Simulation summary

Hf$_{2}$Ta$_{2}$O$_{9}$ (P2/m, monoclinic), temperature: 300, grain: 20, mass of: Hf, mass: 118.7
functional: Boltzmann equation in the hybrid HSE06, with Hf's mass set to 118.7
mean lattice thermal conductivity at 300 K by the Boltzmann equation in HSE06, with one element's mass changed: 11.13 W/(m K)
lattice thermal conductivity in its best direction at 300 K by the Boltzmann equation in HSE06, with one element's mass changed: 15.08 W/(m K)
lattice thermal conductivity in its worst direction at 300 K by the Boltzmann equation in HSE06, with one element's mass changed: 5.26 W/(m K)
ratio of the best direction's lattice thermal conductivity to the worst's at 300 K by the Boltzmann equation in HSE06, with one element's mass changed: 2.87
mean lattice thermal conductivity with one isotope of each element at 300 K by the Boltzmann equation in HSE06, with one element's mass changed: 11.15 W/(m K)
mean width of the phonons, as a share of their frequency, at 300 K by the Boltzmann equation in HSE06, with one element's mass changed: 1.90 %